Computed values

Within PET-OMAD-S+D3(BJ) (machine-learned potential), cinnabar (HgS) is found to have a cell volume V (6 atoms) of 129.1 Å³.
SnTh3C in Cmcm was studied in r2SCAN meta-GGA, where its unit cell volume equals 525.2 Å³ and its number of atoms in the cell equals 20.